DFT results

Within PBE, L10 AuCu (P4/mmm, #123) is found to have a unit cell volume of 30.00 Å³ and a number of formula units Z of 1.
Within r²SCAN, LuCo2PH (Cmcm, #63) is found to have a unit cell volume (Z = 4) of 224.6 Å³.
Mg2C3 (Pnnm) was studied in r²SCAN, where its unit cell volume (10 atoms) equals 124.8 Å³.
orthorhombic CsPbBr3 (Pnma, #62) was studied in PBEsol, where its unit cell volume (20 atoms) equals 734.1 Å³.
PtSeS (P21/c, #14) was studied in PBE (remark: doubtful: it relaxed to a cell whose proportions differ from the given one's by over 8%), where its unit cell volume (Z = 4) equals 290.0 Å³.
PaAsTe (I4/mmm, #139) was studied in r²SCAN+rVV10, where its unit cell volume (Z = 4) equals 301.8 Å³.
Within r²SCAN, Sc4CoPd (C2/c) is found to have a unit cell volume (Z = 4) of 480.0 Å³.
Within PBE+D3, InP is found to have a unit cell volume of 207.2 Å³ and a number of formula units Z of 4.
Within MACE-MPA-0 (machine-learned potential), Ba2MgAu (P3m1, #156) is found to have a unit cell volume of 176.2 Å³ and a number of formula units Z of 1.
Within MEAM (force field), FeCo2Mn (P4/mmm, #123) is found to have a unit cell volume (4 atoms) of 45.80 Å³.
K2NaLi3Ni2O4 (C222, #21) was studied in r²SCAN, where its unit cell volume equals 325.4 Å³ and its number of formula units Z equals 2.
CSe2 (C2221, #20) was studied in PBEsol, where its unit cell volume equals 484.6 Å³ and its number of atoms in the cell equals 24.